Calculated properties

Task: estimate the EAM (force field) result for Al1 Cu1 [R-3m] (remark: doubtful: it relaxed to a cell whose proportions differ from the given one's by over 8%).
Answer: unit cell volume (hexagonal axes) 86.50 Å³ and number of formula units Z 3

Task: estimate the DFT-r2SCAN result for Cu2 Hg1 Se2 Sn1 Te2 [Fmm2].
Answer: volume of the conventional unit cell 878.2 Å³ and number of atoms in the cell 32

Task: estimate the DFT-PBE result for Co4 Mn3 P4 W1 [Pm].
Answer: conventional cell volume 138.9 Å³ and number of formula units Z 1

Task: estimate the DFT (LDA) result for pyrite-type palladium diselenide.
Answer: volume of the unit cell (Z = 4) 226.9 Å³ and volume per atom 18.90 Å³

Task: estimate the DFT-r2SCAN result for Fe1 Pd9 Ti2 [P4/mmm].
Answer: unit-cell volume (12 atoms) 175.8 Å³

Task: estimate the DFT-r2SCAN result for hcp holmium.
Answer: unit-cell volume (2 atoms) 63.28 Å³

Q: What does SCAN give for Cd1 Cs1 K1 Mg1 Sb2 [Pmm2]?
A: The unit-cell volume is 208.7 Å³, the number of formula units Z is 1 and the volume per atom is 34.78 Å³.

Task: estimate the DFT-PBEsol result for cubic double perovskite Ba₂LuBiO₆.
Answer: cell volume 613.5 Å³ and number of formula units Z 4

Task: estimate the PET-OMat-S (machine-learned potential) result for Ag2 Nb1 [Immm].
Answer: unit-cell volume (Z = 2) 105.4 Å³ and volume per atom 17.57 Å³

Task: estimate the optB88-vdW result for CsCl-type CdLa [Pm-3m].
Answer: volume of the conventional unit cell 59.33 Å³ and number of atoms in the cell 2

Q: What does DFT-PBEsol give for spinel ZnGa2O4 [Fd-3m]?
A: The conventional cell volume (Z = 8) is 581.1 Å³ and the volume per atom is 10.38 Å³.

Task: estimate the DFT-PBEsol result for Ge1 O8 Si3 [R3m].
Answer: cell volume (hexagonal axes) 647.9 Å³, number of formula units Z 3 and volume per atom 18.00 Å³